Computed values

1. monoclinic V₂SeS₃ (space group C2/m): r2SCAN+rVV10 energy above hull 61 meV/atom, cohesive energy 4.62 eV/atom, states at Fermi level 0.19 per eV per atom, unenhanced Sommerfeld coefficient 2.70 mJ/(mol K²), density 4.06 g/cm³
2. tetragonal Ni₁₂Sc (space group I4/mmm): DFT (r2SCAN) energy above hull 55 meV/atom, cohesive energy 4.68 eV/atom, states at Fermi level 1.40 per eV per atom, unenhanced Sommerfeld coefficient 42.9 mJ/(mol K²), density 8.33 g/cm³